ScGeSe3 (R-3, rhombohedral) (start: r²SCAN, carriers: holes) was studied in G0W0 from r2SCAN, with spin-orbit coupling where it matters, averaged at 300 K, over all directions, where its direction-averaged hole mass from G0W0 equals 1.30 m_e.
Within r²SCAN, intermetallic Sc2Au2Ga (P4/mbm, tetragonal) is found to have an optical dielectric constant (real part, 633 nm) of -1.8 and an optical dielectric constant (imaginary part, 633 nm) of 18.
Within r2SCAN+rVV10, RbNa5As2 (Immm) is found to have a density ρ of 2.31 g/cm^3, a decomposition energy (negative if stable) of 47 meV atom⁻¹ and an atomization energy per atom of 2.06 eV/atom.
Within r²SCAN, Cu2AlGaS4 (P2221) (2 + 2 superlattice) is found to have an atomic volume of 18.5 Å^3/atom.
Within r²SCAN, BaZnTeO3Cl2 (Pnma, orthorhombic) is found to have a number of 5p electrons per barium atom in filled states of 6.0, a DOS-weighted average of E − E_VBM over occupied Ba 5p states of -10.37 eV, a number of 3d electrons per zinc atom in filled states of 9.9, a DOS-weighted average of E − E_VBM over occupied Zn 3d states of -4.40 eV, a number of 5s electrons per tellurium atom in filled states of 1.3 and a DOS-weighted average of E − E_VBM over occupied Te 5s states of -7.84 eV.
Within r2SCAN+U+rVV10, potassium copper titanium chloride (KCu2TiCl8) (P-1, triclinic) is found to have an energy offset ΔE to the next same-spin valence band of 0.29 eV.
intermetallic MnCo7 (Fm-3m, cubic) was studied in r²SCAN, where its normalized volume derivative of the magnetic moment, (V/M)(dM/dV) equals 0.42 and its bulk modulus of elasticity equals 196 GPa.
rhodium platinum phosphide (RhPtP) (Pcca, orthorhombic) was studied in r²SCAN, where its rhodium 4d density of states at the Fermi energy per eV per rhodium atom equals 0.47, its platinum 5d density of states at the Fermi energy per eV per platinum atom equals 0.29 and its phosphorus 3p density of states at the Fermi energy per eV per phosphorus atom equals 0.25.